Calculated properties

With PBEsol, we obtain for LaAgZnAl₂ intermetallic [No. 44] a wavenumber of the lowest-lying optical phonon at the Brillouin zone centre (negative if imaginary) of 71.06 1/cm, an electron-phonon coupling parameter of 0.372 and an electron mean free path λ (300 K) of 8.121 nm.
With PET-MAD-S 1.6 (machine-learned potential), we obtain for Li2ThGeSe4 [P2/m] a wavenumber of the lowest-lying optical phonon at the Brillouin zone centre (negative if imaginary) of -58.25 1/cm.
Calculations on Cs₂GeCl₅I [No. 107] with r²SCAN yield a wavenumber of the lowest-lying optical phonon at the Brillouin zone centre (negative if imaginary) of 38.95 1/cm, an average ε∞ of 3.046 and a long-wavelength index of refraction (isotropic average) of 1.745.
With PBEsol, we obtain for Sc₃Rh₂Zn intermetallic [No. 123] a wavenumber of the lowest-lying optical phonon at the Brillouin zone centre (negative if imaginary) of 94.29 1/cm.
With rigid-ion Morse (force field), we obtain for Ca₂GeO₄ (calcium orthogermanate) [No. 14] a wavenumber of the lowest-lying optical phonon at the Brillouin zone centre (negative if imaginary) of 77.96 1/cm.
Calculations on TlIO₃ (thallium(I) iodate) [No. 160] with PET-OMAD-S (machine-learned potential) yield a wavenumber of the lowest-lying optical phonon at the Brillouin zone centre (negative if imaginary) of 48.64 1/cm.
Calculations on Pt₂CuLi intermetallic [No. 225] with PBEsol yield a wavenumber of the lowest-lying optical phonon at the Brillouin zone centre (negative if imaginary) of 119.0 1/cm.
Calculations on the lithium beryllium arsenide LiBeAs [No. 194] with PBEsol yield a wavenumber of the lowest-lying optical phonon at the Brillouin zone centre (negative if imaginary) of 77.58 1/cm, an average ε∞ of 11.78, a directionally averaged lattice thermal conductivity κL at room temperature of 4.684 W/mK, a κph(300 K) perpendicular to the c axis of 6.250 W/mK, an isotopically pure lattice thermal conductivity κ_pure at room temperature, averaged over x, y and z of 4.696 W/mK and a long-wavelength index of refraction (isotropic average) of 3.432.
Calculations on 3R graphite (carbon) with GFN1-xTB (tight binding) yield a wavenumber of the lowest-lying optical phonon at the Brillouin zone centre (negative if imaginary) of 763.8 1/cm.
Calculations on SrMnF6 [R-3m] with PET-OMat-S (machine-learned potential) yield a wavenumber of the lowest-lying optical phonon at the Brillouin zone centre (negative if imaginary) of 61.20 1/cm.
Calculations on Sn₄SiGe₅ [No. 160] (at 1 GPa) with PBEsol yield a wavenumber of the lowest-lying optical phonon at the Brillouin zone centre (negative if imaginary) of 27.40 1/cm.
Calculations on RhAsSe [No. 198] with r2SCAN+D3(BJ) yield a wavenumber of the lowest-lying optical phonon at the Brillouin zone centre (negative if imaginary) of 130.0 1/cm, an average ε∞ of 18.45, a long-wavelength index of refraction (isotropic average) of 4.295 and an optical birefringence (extraordinary minus ordinary) of 0.000.
Calculations on BaNiCu intermetallic [No. 187] with SG4 yield a wavenumber of the lowest-lying optical phonon at the Brillouin zone centre (negative if imaginary) of 92.07 1/cm.
With GAM, we obtain for A15 V₃Ge [No. 223] a wavenumber of the lowest-lying optical phonon at the Brillouin zone centre (negative if imaginary) of 153.6 1/cm.
With PBEsol, we obtain for InCu₂Sn₄ intermetallic [No. 166] (+1% biaxial strain in the (11-20) plane) a wavenumber of the lowest-lying optical phonon at the Brillouin zone centre (negative if imaginary) of 52.99 1/cm.
Calculations on the calcium tantalum niobium nitride Ca₄TaNbN₆ [No. 5] with r²SCAN yield a wavenumber of the lowest-lying optical phonon at the Brillouin zone centre (negative if imaginary) of -114.0 1/cm, an average ε∞ of 8.462 and a long-wavelength index of refraction (isotropic average) of 2.909.
With PET-MAD-S 1.6 (machine-learned potential), we obtain for WZnAl2 [I-4m2] (at 5 GPa) a wavenumber of the lowest-lying optical phonon at the Brillouin zone centre (negative if imaginary) of 155.5 1/cm.
With PET-OMAD-S (machine-learned potential), we obtain for Au₃In intermetallic [No. 59] (at 9 GPa) a wavenumber of the lowest-lying optical phonon at the Brillouin zone centre (negative if imaginary) of 53.16 1/cm.
With PBEsol, we obtain for Ta2NbWRu2 [Cmmm] (at 5 GPa) a wavenumber of the lowest-lying optical phonon at the Brillouin zone centre (negative if imaginary) of 105.4 1/cm.
With PET-MAD-S 1.6 (machine-learned potential), we obtain for B3PAsSb [Imm2] a wavenumber of the lowest-lying optical phonon at the Brillouin zone centre (negative if imaginary) of 140.1 1/cm, a directionally averaged lattice thermal conductivity κL at room temperature of 185.7 W/mK and an isotopically pure lattice thermal conductivity κ_pure at room temperature, averaged over x, y and z of 223.9 W/mK.
With SevenNet-l3i5 (machine-learned potential), we obtain for the magnesium scandium hafnium oxide MgSc₂HfO₆ [No. 148] a wavenumber of the lowest-lying optical phonon at the Brillouin zone centre (negative if imaginary) of 125.2 1/cm.
Calculations on the hafnium zirconium carbide HfZr₂C₃ [No. 156] (+1.6% biaxial strain in the (0001) plane, other dimensions held) with PBEsol yield a wavenumber of the lowest-lying optical phonon at the Brillouin zone centre (negative if imaginary) of 77.14 1/cm.
With r²SCAN, we obtain for Zn4S3Se [P-4m2] (at 8 GPa) a wavenumber of the lowest-lying optical phonon at the Brillouin zone centre (negative if imaginary) of 61.36 1/cm, an average ε∞ of 5.688, a long-wavelength index of refraction (isotropic average) of 2.385 and an optical birefringence (extraordinary minus ordinary) of -0.003.
Calculations on the barium lanthanum oxide BaLa₂O₄ [No. 63] with HSE06 yield a wavenumber of the lowest-lying optical phonon at the Brillouin zone centre (negative if imaginary) of 29.67 1/cm.
Calculations on Cu₃NbS₃Se [No. 160] with PET-MAD-S 1.6 (machine-learned potential) yield a wavenumber of the lowest-lying optical phonon at the Brillouin zone centre (negative if imaginary) of 78.72 1/cm, a directionally averaged lattice thermal conductivity κL at room temperature of 4.327 W/mK, a κph(300 K) perpendicular to the c axis of 3.926 W/mK, a κph ∥ c at room temperature of 5.130 W/mK and an isotopically pure lattice thermal conductivity κ_pure at room temperature, averaged over x, y and z of 4.360 W/mK.
Calculations on the lanthanum zirconium zinc antimonide LaZrZn₂Sb₂ [No. 164] with HSE06 yield a wavenumber of the lowest-lying optical phonon at the Brillouin zone centre (negative if imaginary) of 75.37 1/cm.
With MACE-MPA-0 (machine-learned potential), we obtain for InGa₂AsSb₂ [No. 156] (-4.5% biaxial strain in the (10-10) plane, other dimensions held) a wavenumber of the lowest-lying optical phonon at the Brillouin zone centre (negative if imaginary) of 29.66 1/cm.
With PET-OMat-S (machine-learned potential), we obtain for K₂LiAgBr₂Cl₂ [No. 25] a wavenumber of the lowest-lying optical phonon at the Brillouin zone centre (negative if imaginary) of 28.71 1/cm.
Calculations on SOCl₂ (thionyl chloride) [No. 11] (at 4 GPa) with rVV10 yield a wavenumber of the lowest-lying optical phonon at the Brillouin zone centre (negative if imaginary) of 68.75 1/cm.
With PET-OMAD-S (machine-learned potential), we obtain for CsRbTeSe [No. 156] a wavenumber of the lowest-lying optical phonon at the Brillouin zone centre (negative if imaginary) of 29.12 1/cm.
Calculations on C₄H₁₁NO₂ [No. 14] (at 4.5 GPa) with r2SCAN+D3(BJ) yield a wavenumber of the lowest-lying optical phonon at the Brillouin zone centre (negative if imaginary) of 87.63 1/cm.
Calculations on In₂Se₂S [No. 8] with MACE-MPA-0+D3(BJ) (machine-learned potential) yield a wavenumber of the lowest-lying optical phonon at the Brillouin zone centre (negative if imaginary) of 24.97 1/cm.